Within r2SCAN meta-GGA, BaMg2V2O8 (space group R-3, #148) is found to have a static dielectric constant of 10.4.
Within r2SCAN meta-GGA, Cs2Ag2ZrS4 (space group C222, #21) is found to have a static dielectric constant of 8.6.